DFT results

silver zinc gallium oxide AgZn2GaO4 (I-42m, No. 121), temperature: 300 K by r2SCAN → median mean free path of heat carriers 8.9 nm, κ-weighted median phonon speed 1.9 km/s, median phonon lifetime (heat-carrying modes) 4.1 ps
BaNi3FeO8 (C2/m), at 300 K by r2SCAN+U → median mean free path of heat carriers 26 nm, κ-weighted median phonon speed 3.8 km/s, median phonon lifetime (heat-carrying modes) 6.4 ps
strontium cobalt tantalum oxide Sr4CoTaO8 (Cmmm, No. 65), temperature: 600 K by r2SCAN+U → median mean free path of heat carriers 20 nm, κ-weighted median phonon speed 3.2 km/s, median phonon lifetime (heat-carrying modes) 6.5 ps
MgCd4S5 (I-4), at 300 K by r2SCAN+rVV10 → median mean free path of heat carriers 190 nm, κ-weighted median phonon speed 2.2 km/s, median phonon lifetime (heat-carrying modes) 80 ps
cesium gallium selenide Cs3GaSe3 (P21/c, No. 14), temperature: 300 K by r2SCAN+rVV10 → median mean free path of heat carriers 8.3 nm, κ-weighted median phonon speed 1.1 km/s, median phonon lifetime (heat-carrying modes) 5.3 ps
LiLa2OsO6 (P21/c), at 300 K by r2SCAN → median mean free path of heat carriers 38 nm, κ-weighted median phonon speed 2.6 km/s, median phonon lifetime (heat-carrying modes) 11 ps
AgPd2P2O8 (Fddd, No. 70), temperature: 300 K by r2SCAN → median mean free path of heat carriers 50 nm, κ-weighted median phonon speed 2.7 km/s, median phonon lifetime (heat-carrying modes) 18 ps
AlAsO4 (P3121), at 300 K by r2SCAN → median mean free path of heat carriers 28 nm, κ-weighted median phonon speed 2.9 km/s, median phonon lifetime (heat-carrying modes) 11 ps
SnCdAsP (R3m, No. 160), temperature: 600 K by r2SCAN+rVV10 → median mean free path of heat carriers 74 nm, κ-weighted median phonon speed 2.0 km/s, median phonon lifetime (heat-carrying modes) 37 ps
cobalt manganese selenide Co4MnSe8 (F-43m, No. 216), temperature: 300 K by r2SCAN → median mean free path of heat carriers 86 nm, κ-weighted median phonon speed 2.1 km/s, median phonon lifetime (heat-carrying modes) 41 ps
intermetallic Ba3Sn2 (P43212, No. 96), temperature: 300 K by r2SCAN → median mean free path of heat carriers 18 nm, κ-weighted median phonon speed 1.6 km/s, median phonon lifetime (heat-carrying modes) 9.8 ps
La2O4 (Immm, No. 71), temperature: 300 K by r2SCAN → median mean free path of heat carriers 24 nm, κ-weighted median phonon speed 2.7 km/s, median phonon lifetime (heat-carrying modes) 9.1 ps
Ba2ScGaS5 (Cmc21), at 600 K by r2SCAN+rVV10 → median mean free path of heat carriers 14 nm, κ-weighted median phonon speed 2.2 km/s, median phonon lifetime (heat-carrying modes) 5.8 ps
strontium cobalt vanadium oxide SrCo2V2O8 (I41cd, No. 110), temperature: 300 K by r2SCAN+U → median mean free path of heat carriers 13 nm, κ-weighted median phonon speed 2.7 km/s, median phonon lifetime (heat-carrying modes) 5.3 ps
strontium gadolinium oxide Sr2GdO4 (Pbam, No. 55), temperature: 600 K by r2SCAN → median mean free path of heat carriers 11 nm, κ-weighted median phonon speed 2.5 km/s, median phonon lifetime (heat-carrying modes) 3.9 ps
GaCa2SbO6 (P21/c, No. 14), temperature: 300 K by r2SCAN → median mean free path of heat carriers 31 nm, κ-weighted median phonon speed 3.8 km/s, median phonon lifetime (heat-carrying modes) 7.7 ps